GGA-PBEsol run on copper magnesium iodide Cu2MgI4 (I-42m) finished: unit-cell volume = 435.6 Å³, number of atoms in the cell = 14
rigid-ion Morse (force field) run on ordered Sr0.75Ca0.25O (Cmmm) finished: volume of the conventional unit cell (16 atoms) = 257.9 Å³, volume per atom = 16.12 Å³
r²SCAN+rVV10 run on digallium pentatelluride (C2/m) finished: cell volume V = 450.8 Å³, number of formula units Z = 2
r²SCAN run on strontium iron molybdenum oxide Sr5FeMo4O15 (C2/m) finished: volume of the conventional unit cell (Z = 2) = 625.0 Å³
r²SCAN run on hafnium tantalum carbide Hf3TaC4 (R-3m) finished: unit cell volume (hexagonal axes, Z = 3) = 290.4 Å³, volume per atom = 12.10 Å³
r²SCAN+rVV10 run on copper magnesium zinc telluride CuMgZnTe3 (C2/m) finished: unit cell volume = 673.7 Å³, number of formula units Z = 4, volume per atom = 28.07 Å³
CHGNet 0.3.0 (machine-learned potential) run on manganese cobalt tin oxide MnCoSn2O6 (R3) (remark: not the ground state) finished: volume of the conventional unit cell (hexagonal axes) = 360.1 Å³, number of formula units Z = 3
rVV10 run on SrScPd2Al (I-4m2) finished: conventional cell volume (10 atoms) = 223.6 Å³